Simulation summary

| Formula | Space group | Functional | Result |
|---|---|---|---|
| Ba5SrZn6 | Cmmm | r²SCAN | ε″ (interband, 3 eV) 3.1; ε″ (interband, 5 eV) 3.0 |
| Sc5Mg2Cu2Ag | P4/mbm | r²SCAN | ε″ (interband, 3 eV) 8.3; ε″ (interband, 5 eV) 8.6 |
| LuPd2Si2 | I4/mmm | r²SCAN | ε″ (interband, 0.5 eV) 34; ε″ (interband, 0.75 eV) 32; ε″ (interband, 1 eV) 31; ε″ (interband, 1.25 eV) 23; ε″ (interband, 1.5 eV) 16; ε″ (interband, 2 eV) 12 |
| Ti2MoPt | P4/mmm | r²SCAN | ε″ (interband, 3 eV) 18; ε″ (interband, 5 eV) 12 |
| Hf3Zr3AlSb2 | P-62m | r²SCAN | ε″ (interband, 3 eV) 14; ε″ (interband, 5 eV) 8.5 |
| Sr2PdCuP2 | P-6m2 | r²SCAN | ε″ (interband, 3 eV) 8.8; ε″ (interband, 5 eV) 6.0 |
| Ti6AlGe | P-6m2 | r²SCAN | ε″ (interband, 3 eV) 14; ε″ (interband, 5 eV) 8.0 |
| SrCa2SiO | P4/mmm | r²SCAN | ε″ (interband, 3 eV) 10; ε″ (interband, 5 eV) 4.5 |
| Sr2Pd3AuGe4 | P-4m2 | r²SCAN | ε″ (interband, 0.5 eV) 60; ε″ (interband, 0.75 eV) 49; ε″ (interband, 1 eV) 36; ε″ (interband, 1.25 eV) 25; ε″ (interband, 1.5 eV) 17; ε″ (interband, 2 eV) 9.8 |
| La3Pt2Sn4 | C2/m | r²SCAN | ε″ (interband, 3 eV) 11; ε″ (interband, 5 eV) 9.2 |
| ScMgRh5P2 | P4/mmm | r²SCAN | ε″ (interband, 3 eV) 14; ε″ (interband, 5 eV) 5.2 |
| CaZrZn2 | P4/mmm | r²SCAN | ε″ (interband, 0.5 eV) 18; ε″ (interband, 0.75 eV) 27; ε″ (interband, 1 eV) 25; ε″ (interband, 1.25 eV) 19; ε″ (interband, 1.5 eV) 21; ε″ (interband, 2 eV) 22 |
| LaScSi | I4/mmm | r²SCAN | ε″ (interband, 0.5 eV) 19; ε″ (interband, 0.75 eV) 19; ε″ (interband, 1 eV) 20; ε″ (interband, 1.25 eV) 19; ε″ (interband, 1.5 eV) 21; ε″ (interband, 2 eV) 17 |
| TaNi6Al | P4/mmm | r²SCAN | ε″ (interband, 0.5 eV) 5.6; ε″ (interband, 0.75 eV) 16; ε″ (interband, 1 eV) 62; ε″ (interband, 1.25 eV) 63; ε″ (interband, 1.5 eV) 50; ε″ (interband, 2 eV) 34 |
| SrAg5Te4 | Immm | r2SCAN+rVV10 | ε″ (interband, 0.5 eV) 18; ε″ (interband, 0.75 eV) 8.2; ε″ (interband, 1 eV) 5.9; ε″ (interband, 1.25 eV) 2.9; ε″ (interband, 1.5 eV) 1.8; ε″ (interband, 2 eV) 2.8 |
| Sc8GeAs3Se4 | R-3m | r²SCAN | ε″ (interband, 0.5 eV) 1.2; ε″ (interband, 0.75 eV) 0.96; ε″ (interband, 1 eV) 2.1; ε″ (interband, 1.25 eV) 3.8; ε″ (interband, 1.5 eV) 5.9; ε″ (interband, 2 eV) 8.8 |
| AuTi4N2S | P-6m2 | r²SCAN | ε″ (interband, 3 eV) 10; ε″ (interband, 5 eV) 9.9 |
| PdAu6Al2 | C2/m | r²SCAN | ε″ (interband, 3 eV) 9.1; ε″ (interband, 5 eV) 5.4 |
| WRh3Pt | P-1 | r²SCAN | ε″ (interband, 0.5 eV) 182; ε″ (interband, 0.75 eV) 110; ε″ (interband, 1 eV) 78; ε″ (interband, 1.25 eV) 60; ε″ (interband, 1.5 eV) 48; ε″ (interband, 2 eV) 42 |
| Sc3Ru2RhGa3 | P-62m | r²SCAN | ε″ (interband, 3 eV) 15; ε″ (interband, 5 eV) 11 |
| LaRuGeSi2 | I4mm | r²SCAN | ε″ (interband, 0.5 eV) 16; ε″ (interband, 0.75 eV) 24; ε″ (interband, 1 eV) 43; ε″ (interband, 1.25 eV) 24; ε″ (interband, 1.5 eV) 33; ε″ (interband, 2 eV) 24 |
| Pt5Al2Si | Pbam | r²SCAN | ε″ (interband, 3 eV) 14; ε″ (interband, 5 eV) 7.8 |
| V4C2AsS | P-6m2 | r²SCAN | ε″ (interband, 0.5 eV) 104; ε″ (interband, 0.75 eV) 73; ε″ (interband, 1 eV) 45; ε″ (interband, 1.25 eV) 33; ε″ (interband, 1.5 eV) 25; ε″ (interband, 2 eV) 16 |
| In4SbAs3 | P-43m | r2SCAN+rVV10 | ε″ (interband, 3 eV) 9.5; ε″ (interband, 5 eV) 9.2 |